DFT results

| Crystal | Space group | Method | Result |
|---|---|---|---|
| Na6PtGe2 | R-3m, No. 166 | r2SCAN meta-GGA | germanium electric field gradient (V_zz) -15.3 ×10²¹ V/m²; EFG asymmetry parameter η at the Ge site 0.00; magnitude of C_Q(Ge) 72.7 MHz; highest nuclear quadrupole resonance frequency of germanium 12.1 MHz |
| KAuF6 (potassium hexafluoroaurate) | R-3, No. 148 | vdW-DF-C09 | single-crystal elastic constant C13 11.80 GPa; single-crystal elastic constant C33 65.81 GPa; single-crystal elastic constant C44 12.03 GPa; Poisson's ratio (Hill) 0.262; polycrystalline longitudinal elastic wave velocity v_l 3.073 km s⁻¹; polycrystalline shear wave velocity 1.744 km s⁻¹ |